Within r2SCAN with HSE06 band edges, the S_O defect in Ge3O4 (P4_2/mbc) (8g site at (0.33, 0.83, 0.25), under growth conditions most favorable to the defect) (remark: further charges may be stable) is found to have a formation energy for E_F in the middle of the band gap of 1.30 eV.

The V_S defect in AlCdSSb (R3m) (under the most favorable growth conditions for the defect) was studied in r2SCAN+rVV10 with HSE06 band edges, where its formation energy for E_F in the middle of the band gap equals 1.48 eV.

Within r2SCAN with HSE06 band edges, In vacancy in AgMg2InS4 (I-42m) (in the growth that favours it most) (remark: further charges may be stable) is found to have a formation energy for E_F in the middle of the band gap of 3.03 eV.

Within r2SCAN with HSE06 band edges, the N_O defect in Ga2GeO5 (Cmcm) (Wyckoff position 4c at (0, 0.26, 0.25), growth conditions giving the defect its lowest formation energy) (remark: further charges may be stable) is found to have a formation energy for E_F in the middle of the band gap of 2.50 eV.

The H_i defect in Al3InSb4 (P-43m) (under the most favorable growth conditions for the defect) was studied in r2SCAN+rVV10 with HSE06 band edges, where its formation energy for E_F in the middle of the band gap equals 1.74 eV.

Within r2SCAN with HSE06 band edges, the In_Al defect in AlN (under the most favorable growth conditions for the defect) is found to have a formation energy for E_F in the middle of the band gap of 1.55 eV.

Within r2SCAN with HSE06 band edges, S on P's site in Sr3P14 (P21/c) (site 4e at 0.43 0.55 0.82, in the growth that favours it most) (remark: further charges may be stable) is found to have a formation energy for E_F in the middle of the band gap of 1.88 eV.

The O_i defect in NZP-type O12P3RbZr2 (under the most favorable growth conditions for the defect) was studied in r2SCAN with HSE06 band edges, where its formation energy for E_F in the middle of the band gap equals 2.73 eV.

Within r2SCAN with HSE06 band edges, Li on Be's site in Ag2BeGeS4 (I-4) (in the growth that favours it most) is found to have a formation energy for E_F in the middle of the band gap of 0.05 eV.

The Zn_Ga defect in wurtzite GaSb (P6_3mc) (under the most favorable growth conditions for the defect) was studied in r2SCAN+rVV10 with HSE06 band edges, where its formation energy for E_F in the middle of the band gap equals -0.25 eV.

Within r2SCAN with HSE06 band edges, Na vacancy in NaW2O5(AsO4) (P212121) (in the growth that favours it most) is found to have a formation energy for E_F in the middle of the band gap of 1.66 eV.

Within r2SCAN with HSE06 band edges, the Sc_i defect in spinel S4Sc2Zn (under the most favorable growth conditions for the defect) (remark: further charges may be stable) is found to have a formation energy for E_F in the middle of the band gap of -0.67 eV.

The V_O defect in O2Zr (Pca2_1) (4a position (0.13, 0.43, 0.36), optimal growth conditions for forming this defect) was studied in r2SCAN with HSE06 band edges (remark: further charges may be stable), where its formation energy for E_F in the middle of the band gap equals -0.98 eV.

Within r2SCAN+rVV10 with HSE06 band edges, the H_i defect in In6Se7 (P2_1/m) (under the most favorable growth conditions for the defect) (remark: further charges may be stable) is found to have a formation energy for E_F in the middle of the band gap of 1.41 eV.

Within r2SCAN+rVV10 with HSE06 band edges, the F_O defect in C16H13ClO2S (P-1) (Wyckoff position 2i (0.31, 0.68, 0.3), chemical potentials set by the decomposition products) is found to have a formation energy for E_F in the middle of the band gap of 0.56 eV.

The O_i defect in AgMoO6P (P2_1/c) (under the most favorable growth conditions for the defect) was studied in r2SCAN with HSE06 band edges, where its formation energy for E_F in the middle of the band gap equals 2.05 eV.

Within r2SCAN with HSE06 band edges, the S_Zn defect in S4Y2Zn (Pnma) (under the most favorable growth conditions for the defect) is found to have a formation energy for E_F in the middle of the band gap of 1.12 eV.

The Si_N defect in C6H4Ag2N8 (Pna2_1) (4a site (0.15, 0.28, 0.47), in equilibrium with the host's decomposition products) was studied in r2SCAN+rVV10 with HSE06 band edges, where its formation energy for E_F in the middle of the band gap equals 3.58 eV.

Within r2SCAN with HSE06 band edges, Sr vacancy in Sr2RhSbO6 (P21/c) (in the growth that favours it most) (remark: further charges may be stable) is found to have a formation energy for E_F in the middle of the band gap of 3.32 eV.

Within r2SCAN with HSE06 band edges, the La_Sr defect in As2O8SrZn2 (P2_1/c) (under the most favorable growth conditions for the defect) is found to have a formation energy for E_F in the middle of the band gap of 0.03 eV.

The H_i defect in O4Sn3 (P2_1/c) (under the most favorable growth conditions for the defect) was studied in r2SCAN+rVV10 with HSE06 band edges, where its formation energy for E_F in the middle of the band gap equals 0.91 eV.

Al vacancy in Y4Al2O9 (P21/c) (site 4e at 0.22 0.18 0.63, in the growth that favours it most) was studied in r2SCAN with HSE06 band edges (remark: further charges may be stable), where its formation energy for E_F in the middle of the band gap equals 3.04 eV.

Within r2SCAN with HSE06 band edges, O vacancy in alpha-quartz SiO2 (P3221) (in the growth that favours it most) (remark: further charges may be stable) is found to have a formation energy for E_F in the middle of the band gap of 1.08 eV.

Within r2SCAN with HSE06 band edges, the V_Zn defect in F6SnZn (R-3) (under the most favorable growth conditions for the defect) is found to have a formation energy for E_F in the middle of the band gap of 2.01 eV.

The N_As defect in As4Ba3Si2 (C2/c) (at (0.25, 0.2, 0.29), Wyckoff 8f, defect E_form minimized over allowed chemical potentials) was studied in r2SCAN+rVV10 with HSE06 band edges, where its formation energy for E_F in the middle of the band gap equals 1.90 eV.

Within r2SCAN+rVV10 with HSE06 band edges, the V_Pr defect in CsPrS2 (R-3m) (under the most favorable growth conditions for the defect) (remark: further charges may be stable) is found to have a formation energy for E_F in the middle of the band gap of 3.22 eV.

Within r2SCAN with HSE06 band edges, the V_As defect in AsCdNa (Pnma) (under the most favorable growth conditions for the defect) is found to have a formation energy for E_F in the middle of the band gap of 0.99 eV.

The Al_Zn defect in wurtzite-kesterite Cu2S4SiZn (under the most favorable growth conditions for the defect) was studied in r2SCAN with HSE06 band edges (remark: further charges may be stable), where its formation energy for E_F in the middle of the band gap equals 0.89 eV.

Within r2SCAN+rVV10 with HSE06 band edges, interstitial H in SrCa8As6 (R-3) (in the growth that favours it most) is found to have a formation energy for E_F in the middle of the band gap of 1.07 eV.

Within r2SCAN with HSE06 band edges, the Er_Sr defect in F7SrTa (P2_1/m) (under the most favorable growth conditions for the defect) (remark: further charges may be stable) is found to have a formation energy for E_F in the middle of the band gap of -1.34 eV.

The F_O defect in MoO12Se3Y2 (P-1) (most favourable growth environment for this defect, position 2i, (x, y, z) = (0.08, 0.6, 0.38)) was studied in r2SCAN with HSE06 band edges, where its formation energy for E_F in the middle of the band gap equals 0.52 eV.

The V_O defect in AcO6TmW (P312) (under the most favorable growth conditions for the defect) was studied in r2SCAN with HSE06 band edges (remark: further charges may be stable), where its formation energy for E_F in the middle of the band gap equals -0.04 eV.